{"formula": "Fr2RbYbCl6", "sg": "Fm-3m", "xc": "r2SCAN+rVV10", "main component V_zz of the EFG tensor at Fr [×10²¹ V/m²]": -0.76, "electric field gradient asymmetry η at the francium nucleus": 0.00, "main component V_zz of the EFG tensor at Rb [×10²¹ V/m²]": 0.39, "electric field gradient asymmetry η at the rubidium nucleus": 0.00, "magnitude of the Rb quadrupole coupling constant [MHz]": 1.25, "highest Rb NQR frequency [MHz]": 0.624}
{"formula": "TiV2Rh5", "sg": "Pbam", "xc": "r²SCAN", "main component V_zz of the EFG tensor at Ti [×10²¹ V/m²]": 1.92, "electric field gradient asymmetry η at the titanium nucleus": 0.27, "magnitude of the Ti quadrupole coupling constant [MHz]": 11.5, "highest Ti NQR frequency [MHz]": 2.44, "main component V_zz of the EFG tensor at V [×10²¹ V/m²]": 0.65, "electric field gradient asymmetry η at the vanadium nucleus": 0.51}
{"formula": "RbMnOsO6", "sg": "P312", "xc": "r²SCAN", "main component V_zz of the EFG tensor at Rb [×10²¹ V/m²]": -4.40, "electric field gradient asymmetry η at the rubidium nucleus": 0.05, "magnitude of the Rb quadrupole coupling constant [MHz]": 14.2, "highest Rb NQR frequency [MHz]": 7.10, "main component V_zz of the EFG tensor at Mn [×10²¹ V/m²]": -0.54, "electric field gradient asymmetry η at the manganese nucleus": 0.72}
{"formula": "Cs3Rb2NpF9", "sg": "P-3m1", "xc": "r2SCAN+U", "main component V_zz of the EFG tensor at Rb [×10²¹ V/m²]": -0.29, "electric field gradient asymmetry η at the rubidium nucleus": 0.00, "magnitude of the Rb quadrupole coupling constant [MHz]": 0.936, "highest Rb NQR frequency [MHz]": 0.468}
{"formula": "GaAl2As3", "sg": "Cc", "xc": "r²SCAN", "main component V_zz of the EFG tensor at Ga [×10²¹ V/m²]": 0.164, "electric field gradient asymmetry η at the gallium nucleus": 0.90, "magnitude of the Ga quadrupole coupling constant [MHz]": 0.677, "highest Ga NQR frequency [MHz]": 0.381}
{"formula": "LiAg2MnCl6", "sg": "P1", "xc": "r2SCAN+U", "main component V_zz of the EFG tensor at Li [×10²¹ V/m²]": -0.036, "electric field gradient asymmetry η at the lithium nucleus": 0.96, "magnitude of the Li quadrupole coupling constant [MHz]": 0.035, "highest Li NQR frequency [MHz]": 0.020, "main component V_zz of the EFG tensor at Mn [×10²¹ V/m²]": 3.28, "electric field gradient asymmetry η at the manganese nucleus": 0.41}
{"formula": "AgPbF4", "sg": "I4/mcm", "xc": "r²SCAN", "main component V_zz of the EFG tensor at Ag [×10²¹ V/m²]": -8.63, "electric field gradient asymmetry η at the silver nucleus": 0.21, "main component V_zz of the EFG tensor at Pb [×10²¹ V/m²]": 4.76, "electric field gradient asymmetry η at the lead nucleus": 0.03, "main component V_zz of the EFG tensor at F [×10²¹ V/m²]": 9.27, "electric field gradient asymmetry η at the fluorine nucleus": 0.40}
{"formula": "SrZrN2", "sg": "P4/nmm", "xc": "r²SCAN", "main component V_zz of the EFG tensor at Sr [×10²¹ V/m²]": 2.51, "electric field gradient asymmetry η at the strontium nucleus": 0.00, "magnitude of the Sr quadrupole coupling constant [MHz]": 18.5, "highest Sr NQR frequency [MHz]": 3.09, "main component V_zz of the EFG tensor at Zr [×10²¹ V/m²]": 1.40, "electric field gradient asymmetry η at the zirconium nucleus": 0.00}
{"formula": "AuGaTe4", "sg": "C2/m", "xc": "r2SCAN+rVV10", "main component V_zz of the EFG tensor at Ga [×10²¹ V/m²]": 2.13, "electric field gradient asymmetry η at the gallium nucleus": 0.04, "magnitude of the Ga quadrupole coupling constant [MHz]": 8.82, "highest Ga NQR frequency [MHz]": 4.41}
{"formula": "Ni2RhPt8", "sg": "P-1", "xc": "r²SCAN", "main component V_zz of the EFG tensor at Ni [×10²¹ V/m²]": 1.70, "electric field gradient asymmetry η at the nickel nucleus": 0.85, "magnitude of the Ni quadrupole coupling constant [MHz]": 6.68, "highest Ni NQR frequency [MHz]": 3.72, "main component V_zz of the EFG tensor at Rh [×10²¹ V/m²]": 1.49}
{"formula": "YPt2Si", "sg": "Cmcm", "xc": "r²SCAN", "main component V_zz of the EFG tensor at Y [×10²¹ V/m²]": -3.21, "electric field gradient asymmetry η at the yttrium nucleus": 0.22}
{"formula": "PtCrTaO6", "sg": "P42nm", "xc": "r2SCAN+U", "main component V_zz of the EFG tensor at Cr [×10²¹ V/m²]": -1.45, "electric field gradient asymmetry η at the chromium nucleus": 0.88, "magnitude of the Cr quadrupole coupling constant [MHz]": 5.27, "highest Cr NQR frequency [MHz]": 2.95, "main component V_zz of the EFG tensor at Ta [×10²¹ V/m²]": -13.7, "electric field gradient asymmetry η at the tantalum nucleus": 0.74}